{"formula": "tetragonal Sm2Ti2O5S2", "sg": "I4/mmm, tetragonal", "case": "v_O defect, 8g (0, 0.5, 0.1)", "xc": "DD-RSH-CAM", "remark": "further charges may be stable; 4f levels left out", "transition level above valence band (+2/+1) [eV]": 1.69, "transition level below conduction band (+2/+1) [eV]": 1.01, "transition level above valence band (+1/0) [eV]": 2.21, "transition level below conduction band (+1/0) [eV]": 0.49}
{"formula": "alpha-KHF2", "sg": "I4/mcm, tetragonal", "case": "v_K defect", "xc": "DFT-HSE06", "remark": "further charges may be stable", "transition level above valence band (0/-1) [eV]": 1.30, "transition level below conduction band (0/-1) [eV]": 8.10}